formula  symmetry  method  energy above the convex hull [meV per atom]  E_coh [eV atom⁻¹]  DOS at E_F [per eV per atom]  bare electronic specific heat coefficient γ [mJ/(mol K²)]  ρ [g/cm³]
Mo2Si  No. 140  r²SCAN  61  5.62  0.72  5.10  8.44